| Formula | Symmetry | Case | Theory | Remark | Result |
|---|---|---|---|---|---|
| ZrPdCoSi2 | F222 | F222 order | GAM | - | electronic density of states near the Fermi level (within about 0.4 eV) 0.631 states/eV per atom |
| BaCuAs | P63/mmc | - | r2SCAN | - | electronic density of states near the Fermi level (within about 0.4 eV) 0.122 states/eV per atom |
| Cu2CoGaSe4 | Fmm2 | spins up-up-down | vdW-DF2 | - | electronic density of states near the Fermi level (within about 0.4 eV) 0.509 states/eV per atom; spin polarisation near the Fermi level 4.41 %; highest spin magnetic moment among all atomic sites 1.727 Bohr magnetons; E − E(parallel-spin start) 16.66 meV per Co atom |
| Au3Cu | Pm-3m | Al substituting for Cu, 1 in 8 | SCAN+rVV10 | - | electronic density of states near the Fermi level (within about 0.4 eV) 0.299 states/eV per atom |
| SnZn2La5 | I4/mcm | - | MS-PBEl | - | electronic density of states near the Fermi level (within about 0.4 eV) 1.160 states/eV per atom |
| GaW2Si3 | P4mm | neutral Ga vacancy defect (Vac(Ga)), 24-atom cell | PBEsol | - | electronic density of states near the Fermi level (within about 0.4 eV) 0.481 states/eV per atom |
| CrMo3W4C8 | Amm2 | neutral Mo vacancy defect (Vac(Mo)) (site 2 of 3), 32-atom cell | r2SCAN | - | electronic density of states near the Fermi level (within about 0.4 eV) 0.268 states/eV per atom |
| CuIrAl4 | Pmmn | 2 + 2 superlattice | LDA | - | electronic density of states near the Fermi level (within about 0.4 eV) 0.399 states/eV per atom |
| NiTa | P4/mmm | neutral antisite Ta on the Ni sublattice (Ta(Ni)), 32-atom cell | r2SCAN | - | electronic density of states near the Fermi level (within about 0.4 eV) 0.898 states/eV per atom |
| Zn3AgAu4Sr2 | P-4m2 | neutral Au vacancy defect (Vac(Au)) (site 3 of 3), 30-atom cell | PBEsol | - | electronic density of states near the Fermi level (within about 0.4 eV) 0.402 states/eV per atom |
| Al2NiRh3 | P4/mmm | - | LDA | - | electronic density of states near the Fermi level (within about 0.4 eV) 0.915 states/eV per atom; spin polarisation near the Fermi level -43.43 %; highest spin magnetic moment among all atomic sites 0.845 Bohr magnetons |
| NiSi2 | Fm-3m | - | TPSS | - | electronic density of states near the Fermi level (within about 0.4 eV) 0.301 states/eV per atom |
| Bi6Sn3Ce2La | C2/m | +3% uniaxial strain along [010] | PBEsol | - | electronic density of states near the Fermi level (within about 0.4 eV) 1.701 states/eV per atom; E_strain 4.331 meV/atom; applied uniaxial stress (σ > 0 for tension) 1.538 GPa |
| AgLa4Mg3 | P4/mmm | Pd on the Ag site (Pd(Ag)), 1 in 4 | r2SCAN | - | electronic density of states near the Fermi level (within about 0.4 eV) 0.947 states/eV per atom |
| AgAu2 | Pnma | - | PBEsol | - | electronic density of states near the Fermi level (within about 0.4 eV) 0.264 states/eV per atom |
| ScHCl | R-3m | neutral Cl interstitial, 24-atom cell | rVV10 | - | electronic density of states near the Fermi level (within about 0.4 eV) 0.358 states/eV per atom |
| Cu2LaSb2S2O4 | I4/mmm | neutral Cu vacancy defect (Vac(Cu)), 44-atom cell | rVV10 | - | electronic density of states near the Fermi level (within about 0.4 eV) 0.414 states/eV per atom |
| In2Ag3La | P63/mmc | neutral La vacancy defect (Vac(La)), 36-atom cell | r²SCAN+rVV10 | doubtful | electronic density of states near the Fermi level (within about 0.4 eV) 0.429 states/eV per atom |
| InCrHf2 | Cmmm | - | MS0 | - | electronic density of states near the Fermi level (within about 0.4 eV) 0.615 states/eV per atom |
| Ag2RhIr3Ca4 | Cm | - | PBEsol | - | electronic density of states near the Fermi level (within about 0.4 eV) 0.617 states/eV per atom; modulus of rigidity (Hill average) 36.06 GPa; Hill Young's modulus EH 96.04 GPa; highest Γ-point phonon frequency of the simulation cell 237.4 cm-1; alloy formation enthalpy from the Immm parent compounds Ca2Rh2Ag and Ca2Ir2Ag 6.779 meV/atom; Poisson's ratio (Voigt–Reuss–Hill average) 0.332 |
| Ta6ON5 | I4/mmm | - | rMS-RPBEl | - | electronic density of states near the Fermi level (within about 0.4 eV) 0.543 states/eV per atom |
| CoGa5 | I4/mcm | Al substituting for Ga (2-fold site), 1 in 20 | r²SCAN+rVV10+SOC | - | electronic density of states near the Fermi level (within about 0.4 eV) 0.331 states/eV per atom |
| PtCoRuTa | Pmmm | Ni on the Co site (Ni(Co)), 1 in 8 | r2SCAN | - | electronic density of states near the Fermi level (within about 0.4 eV) 0.644 states/eV per atom |
| Nb4AlC2As | P-6m2 | neutral Al-on-As antisite, 32-atom cell | vdW-DF3-opt1 | - | electronic density of states near the Fermi level (within about 0.4 eV) 0.377 states/eV per atom |
| Bi2SbS4 | Imma | +2% uniaxial strain along [100] | LDA | - | electronic density of states near the Fermi level (within about 0.4 eV) 0.350 states/eV per atom |
| PbMg2SrGe | I4mm | - | optB88-vdW | doubtful: the average over energy may be far from the value at the Fermi level itself, and can even change the other way | electronic density of states near the Fermi level (within about 0.4 eV) 0.350 states/eV per atom |
| WLuO4 | P2/c | +1.6% biaxial strain in the (010) plane | PBEsol | - | electronic density of states near the Fermi level (within about 0.4 eV) 0.469 states/eV per atom; E_strain 5.104 meV/atom; direction-averaged in-plane stress σip (positive for tension) 4.326 GPa |
| Al5Co2 | P63/mmc | Fe on the Co site (Fe(Co)) (6-fold site), 1 in 8 | PBEsol | - | electronic density of states near the Fermi level (within about 0.4 eV) 0.383 states/eV per atom |
| InNi2CoSb | P-6m2 | - | r2SCAN | doubtful: a missing or small moment may come from starting with too little spin, or none | electronic density of states near the Fermi level (within about 0.4 eV) 0.780 states/eV per atom |
| Ti5Zr2N7 | R-3m | Pb on the Ti site (Pb(Ti)) (site 3 of 3), 20% Pb | PBEsol | - | electronic density of states near the Fermi level (within about 0.4 eV) 0.292 states/eV per atom |
| L12 AlCu3 | - | - | r2SCAN | - | electronic density of states near the Fermi level (within about 0.4 eV) 0.286 states/eV per atom |
| HfTi2Zn2Al2 | C2/m | - | HSE06 | - | electronic density of states near the Fermi level (within about 0.4 eV) 0.556 states/eV per atom |